Crystal & Symmetry & Theory & Result \\
\hline
orthorhombic Ba2PbO4 & #55 & MACE-MPA-0 (machine-learned potential) & conventional cell volume (14 atoms) 259.6 Å³; volume per atom 18.54 Å³ \\
monoclinic Ag3InGa2O6 & #12 & OFR2 & unit cell volume 306.6 Å³; number of atoms in the cell 24 \\
monoclinic Cd4S3Se & #7 & PET-OMat-S (machine-learned potential) & unit cell volume 433.0 Å³; number of atoms in the cell 16 \\
trigonal Zn2SSe & #156 & Stillinger-Weber (force field) & conventional cell volume 256.3 Å³; number of formula units Z 3 \\